Formula  Symmetry  System  Method  Remark  Result
K2Li4UO6  P-3m1  -  DFT-HSE06  doubtful  effective mass of electrons 2.95 m0
CuIn2PSe2  I-4m2  -  r2SCAN+SOC  The undoped crystal's own electrons and holes change the coefficient by 10 μV/K or more up to 10¹⁸ per cm³ at 300 K, up to 10¹⁹ at 600 K and up to 10²⁰ at 900 K, and the second set's often at heavier doping and lower temperature too. Those values, of which some even have their sign reversed, hang on the gap, and on giving electrons and holes the same relaxation time. r2SCAN usually makes a gap too narrow  S_undoped(600 K) -101 uV/K; S_undoped(900 K) -84 uV/K
SrCu(SeO3)2  C2/c  300 K  DFT-r2SCAN  -  lattice thermal conductivity along the a axis within a single 100 nm grain 1.6 W/m-K; lattice contribution to the thermal conductivity along b within one grain of size 100 nm 3.0 W/m-K; intragrain lattice thermal conductivity along c for a grain size of 100 nm 2.1 W/m-K
CaRu2GeP  I4mm  -  DFT-r2SCAN  -  nearest-neighbour bond length d(Ru–P) 2.31 Å; nearest-neighbour bond length d(Ru–Ge) 2.44 Å; nearest-neighbour bond length d(Ca–Ru) 3.17 Å